r2SCAN+rVV10 predicts that amorphous Si35Ge31Se34 (remark: a learned potential made the glass; this method failed its lab check; its conductivities tend to be low) has a harmonic Allen-Feldman heat conductivity at room temperature of 0.243 W/m-K and a 300 K thermal diffusivity of 0.161 mm²/s.
r2SCAN+rVV10 gives amorphous Zr50La38Si12 oxide (remark: a learned potential made the glass; this method failed its lab check; its conductivities tend to be low) a harmonic Allen-Feldman heat conductivity at room temperature of 0.797 W/m-K and a 300 K thermal diffusivity of 0.351 mm²/s.
r2SCAN+rVV10 predicts that a-Ta-Si-Te-O (cation ratio Ta:Si:Te = 54:10:36) (remark: a learned potential made the glass; this method failed its lab check; its conductivities tend to be low) has a harmonic Allen-Feldman heat conductivity at room temperature of 0.580 W/m-K and a 300 K thermal diffusivity of 0.278 mm²/s.
r2SCAN+rVV10 predicts that a-Ge-S-Te (29 at.% S and 24 at.% Te, balance Ge) (remark: a learned potential made the glass; this method failed its lab check; its conductivities tend to be low) has a harmonic Allen-Feldman heat conductivity at room temperature of 0.187 W/m-K and a 300 K thermal diffusivity of 0.132 mm²/s.